First-principles data

| compound | space group | theory | result |
|---|---|---|---|
| orthorhombic CsB$_2$F$_7$ | #18 | DFT (PBE) | volume of the conventional unit cell (Z = 2) 369.6 Å³ |
| cubic Pb$_2$ZrTiO$_6$ | #225 | DFT (PBEsol) | unit-cell volume 522.9 Å³; number of atoms in the cell 40 |
| tetragonal Ta$_2$TiC$_3$ | #139 | DFT (PBEsol) | unit cell volume 127.9 Å³; number of formula units Z 2; volume per atom 10.66 Å³ |
| orthorhombic ZnMg$_3$SeTe$_3$ | #25 | r2SCAN+rVV10 | unit-cell volume 241.5 Å³; number of formula units Z 1 |
| orthorhombic PbGe$_2$ | #44 | r2SCAN meta-GGA | unit cell volume (12 atoms) 343.5 Å³ |
| RbBaP | F-43m | r2SCAN meta-GGA | conventional cell volume 472.2 Å³; number of atoms in the cell 12 |
| TaOBr3 | C2/m | r2SCAN meta-GGA | unit cell volume (20 atoms) 554.6 Å³ |
| orthorhombic Er$_2$HfS$_5$ | #62 | r2SCAN+rVV10 | unit cell volume 626.2 Å³; number of formula units Z 4 |
| VCrB2 | Amm2 | r2SCAN meta-GGA | volume of the unit cell (8 atoms) 68.73 Å³ |
| tetragonal Rh$_3$CuAl$_2$ | #123 | r2SCAN meta-GGA | unit cell volume 78.18 Å³; number of atoms in the cell 6; volume per atom 13.03 Å³ |
| orthorhombic VOF$_3$ | #30 | PBE+D3(BJ) | unit-cell volume 275.8 Å³; number of formula units Z 4 |
| trigonal W$_2$RuNi$_2$Si$_4$ | #156 | DFT (PBEsol) | volume of the conventional unit cell (9 atoms) 131.3 Å³; volume per atom 14.58 Å³ |
| monoclinic CaMgNbN$_3$ | #5 | SevenNet-0 (machine-learned potential) | cell volume (Z = 4) 343.3 Å³ |
| Sc5CoSn3 | P63/mcm | r2SCAN meta-GGA | unit cell volume 387.2 Å³; number of atoms in the cell 18 |
| tetragonal PbSiN$_2$ | #122 | WC | unit cell volume (16 atoms) 216.0 Å³ |
| monoclinic Bi$_2$IBr | #8 | PBE+D3 | unit cell volume 1196 Å³; number of formula units Z 8; volume per atom 37.38 Å³ |
| trigonal GaAl$_2$N$_3$ | #156 | DFT-LDA | unit cell volume (Z = 1) 63.14 Å³; volume per atom 10.52 Å³ |
| monoclinic La$_2$NiAu | #11 | r2SCAN meta-GGA | unit cell volume (Z = 2) 203.8 Å³; volume per atom 25.48 Å³ |
| PtAl | R-3m | SevenNet-l3i5 (machine-learned potential) | unit cell volume (hexagonal axes) 91.50 Å³; number of atoms in the cell 6 |
| Ag2Lu2MgTe5 | R3m | r2SCAN+rVV10 | unit cell volume (hexagonal axes) 928.2 Å³; number of formula units Z 3; volume per atom 30.94 Å³ |
| monoclinic Y$_3$BiSe$_2$S$_4$ | #11 | r2SCAN+D4 | unit cell volume 566.2 Å³; number of formula units Z 2; volume per atom 28.31 Å³ |
| orthorhombic CaLaNi$_{10}$H | #65 | r2SCAN meta-GGA | cell volume (Z = 2) 333.8 Å³; volume per atom 12.84 Å³ |
| triclinic AgGa$_7$Si$_8$O$_{28}$ | #1 | r2SCAN meta-GGA | volume of the unit cell 488.0 Å³; number of atoms in the cell 44; volume per atom 11.09 Å³ |
| cubic TiAl$_3$ | #225 | r2SCAN meta-GGA | unit-cell volume (16 atoms) 254.9 Å³ |